First-principles data

* Cd2HgTe3 [Imm2], (001) face: r2SCAN+rVV10 surface formation energy 0.37 J/m^2
* WY6Te2 [P-62m]: r2SCAN+rVV10 atomic volume 27.7 Å³ per atom
* VFe2Ni [P4/mmm]: r2SCAN + spin-orbit coupling mL(V) with spins along the c direction -0.012 μB, mL(Ni) with spins along the c direction 0.010 μB, orbital moment per V atom (M ∥ a) -0.019 μB, orbital moment per Ni atom (M ∥ a) 0.014 μB
* Na2CuAs [Cmcm]: SevenNet-l3i5 (machine-learned potential) lowest Γ-point phonon frequency excluding acoustic modes (imaginary reported as negative) 84.79 cm-1
* GaCdON [Pca21], substitutional F impurity at the O site, chemical potential limit: equilibrium with host decomposition phases: r2SCAN with HSE06 band edges E_form at the VBM (q = +1) -1.27 eV, E_form at the VBM (q = 0) 0.36 eV
* Bi4SeS5 [C2/m]: r2SCAN shifted to the HSE06 gap + spin-orbit coupling n∞ 4.57, electronic part of the relative permittivity (εel) 20.9, index of refraction at 589 nm 4.08, static electronic birefringence 0.963, birefringence at a wavelength of 589 nm 0.399, photon energy at which the direct absorption coefficient reaches 1 μm⁻¹ 0.48 eV
* PtNiY2C [P4/mmm]: DFT (r2SCAN) ε2^inter(3 eV) 8.9, ε2^inter(5 eV) 7.4
* ordered Y3Zn0.5Cd0.5N [P4/mmm], 1/1 superlattice: DFT-PBEsol formation enthalpy -0.81 eV atom⁻¹
* V12Ga2NiPd [Fm-3]: v2-sregTM net magnetization 0.20 μB/atom
* Al4CuCoY2 [Amm2]: DFT (r2SCAN) atomic volume 17.9 Å³ per atom
* beta-germanium(IV) selenide: r2SCAN + spin-orbit coupling thermopower S (undoped, T = 900 K) -463 uV/K
* LiNdP4O12 [C2/c], at 600 K: DFT (r2SCAN) cutoff frequency for 50% of the phonon heat transport 53 cm-1, cutoff frequency for 90% of the phonon heat transport 493 cm-1
* GeSi2S6 [C2/c], electron carriers: HSE06 + spin-orbit coupling max. power factor/τ (T = 300 K) 11 ×10¹⁰ W/(m K² s), max. power factor/τ (T = 600 K) 23 ×10¹⁰ W/(m K² s), max. power factor/τ (T = 900 K) 31 ×10¹⁰ W/(m K² s)
* Ag2CoY3 [Cmmm]: DFT (r2SCAN) Fermi-level density of states 0.61 per eV per atom
* Zn3PtLa [Cmcm], (001) face, top layer 2 Zn, then LaPtZn: DFT (r2SCAN) E_vac − EF 4.07 eV
* CdBeSi2As4 [I-4], -0.75% axial strain in the [001] direction: hybrid DFT (HSE06) lowest Γ-point phonon frequency excluding acoustic modes (imaginary reported as negative) 79.02 cm-1